r2SCAN+rVV10 with HSE06 band edges run on P6/mmm HfB2 (10-11) contact on P2/c ScNbO4 (010) (remark: this method failed a lab check: a barrier's change between two metals on one substrate) finished: n-type SBH = 1.05 eV, p-type SBH = 4.09 eV
r2SCAN+rVV10 with HSE06 band edges run on Fm-3m Rh(111) on P3221 SiO2(10-10) (remark: this method failed a lab check: a barrier's change between two metals on one substrate) finished: n-type SBH = 3.98 eV, p-type SBH = 3.88 eV
r2SCAN+rVV10 with HSE06 band edges run on R-3c Zr3O (11-23) contact on F-43m BeTe (110) (remark: this method failed a lab check: a barrier's change between two metals on one substrate) finished: n-type SBH = 1.18 eV, p-type SBH = 1.21 eV
r2SCAN+rVV10 with HSE06 band edges run on Fm-3m Ag (111) contact on P-3m1 ZrS2 (0001) (remark: this method failed a lab check: a barrier's change between two metals on one substrate) finished: n-type SBH = 0.209 eV, p-type SBH = 1.46 eV